Computed values

r²SCAN run on gallium(II) sulfide (#160) finished: conventional cell volume (hexagonal axes, 12 atoms) = 270.7 Å³
r2SCAN+rVV10 run on La2CdSe4 (#122) finished: unit cell volume (Z = 4) = 730.8 Å³
GGA-PBEsol run on Zr4NiGe (#97) finished: unit cell volume (Z = 2) = 223.2 Å³, volume per atom = 18.60 Å³
HSE run on barium bismuthate (#2) finished: unit-cell volume (10 atoms) = 164.2 Å³
r²SCAN run on Zn3Cd3S2SeTe3 (#8) finished: unit cell volume = 657.3 Å³, number of formula units Z = 2
SevenNet-0 (machine-learned potential) run on Sc2YAlO6 (R-3) finished: volume of the conventional unit cell (hexagonal axes, Z = 3) = 362.6 Å³
HSE run on ZrTiPt2Si2 (#115) finished: volume of the unit cell = 106.5 Å³, number of atoms in the cell = 6, volume per atom = 17.75 Å³
r²SCAN run on NaGa2H7 (P21) finished: unit cell volume (20 atoms) = 289.0 Å³
r2SCAN+rVV10 run on molybdenum oxytrifluoride (#136) finished: cell volume V = 256.0 Å³, number of atoms in the cell = 20
r2SCAN+rVV10 run on β-silver(I) iodide finished: volume of the unit cell (4 atoms) = 138.4 Å³
rVV10 run on PbAt2 (#36) finished: volume of the conventional unit cell = 542.8 Å³, number of formula units Z = 4, volume per atom = 45.23 Å³
r²SCAN run on ZrTiS4 (R-3m) finished: cell volume (hexagonal axes, 18 atoms) = 325.4 Å³, volume per atom = 18.08 Å³
r2SCAN+rVV10 run on Mo3VSe3Te5 (#156) finished: unit cell volume = 286.2 Å³, number of atoms in the cell = 12, volume per atom = 23.85 Å³
HSE run on In2GaAlSb4 (#82) finished: unit cell volume (16 atoms) = 510.8 Å³
PET-OMat-S (machine-learned potential) run on MgSc3Ru2 (#123) finished: volume of the conventional unit cell = 114.9 Å³, number of formula units Z = 1, volume per atom = 19.15 Å³
PET-OMat-S (machine-learned potential) run on YRuPd (#74) finished: cell volume (12 atoms) = 220.8 Å³, volume per atom = 18.40 Å³
vdW-DF-cx run on Si2Te (#166) finished: unit cell volume (hexagonal axes) = 439.7 Å³, number of atoms in the cell = 18
r²SCAN run on KSrP (#194) finished: volume of the conventional unit cell = 175.3 Å³, number of atoms in the cell = 6
r2SCAN+rVV10 run on magnesia (#194) finished: unit cell volume (16 atoms) = 148.3 Å³
GGA-PBEsol run on TaVSn2 (I4mm) finished: volume of the conventional unit cell = 162.7 Å³, number of formula units Z = 2
r²SCAN run on samarium trihydride (#139) finished: volume of the unit cell (8 atoms) = 75.36 Å³, volume per atom = 9.420 Å³
r²SCAN run on Fe6Pd (#12) finished: volume of the conventional unit cell (Z = 2) = 173.2 Å³
r²SCAN run on IrCo2AlGa2 (I4mm) finished: volume of the conventional unit cell = 294.6 Å³, number of formula units Z = 4, volume per atom = 12.28 Å³
GGA-PBE run on SrPbHf2O6 (#107) finished: unit-cell volume = 287.4 Å³, number of atoms in the cell = 20, volume per atom = 14.37 Å³
r2SCAN+U run on TiV2O6 (#12) finished: cell volume V (18 atoms) = 238.9 Å³
Stillinger-Weber (force field) run on CdZnTe2 (#115) finished: unit cell volume = 124.2 Å³, number of formula units Z = 1
r²SCAN run on Co2RuZnC (#123) finished: unit cell volume = 56.25 Å³, number of formula units Z = 1
r2SCAN+U run on Al3CrO6 (#146) finished: cell volume (hexagonal axes) = 264.6 Å³, number of formula units Z = 3
PBEsol+U run on HgZn3Te4 (P3m1) finished: cell volume V (8 atoms) = 232.9 Å³, volume per atom = 29.12 Å³
r²SCAN run on stannite Ag2CdSnS4 finished: unit-cell volume = 393.2 Å³, number of formula units Z = 2
GGA-PBEsol run on Zr2Fe3Si (#194) finished: unit cell volume = 166.2 Å³, number of atoms in the cell = 12
r²SCAN run on InGa2NAs2 (Imm2) finished: volume of the conventional unit cell (Z = 2) = 240.0 Å³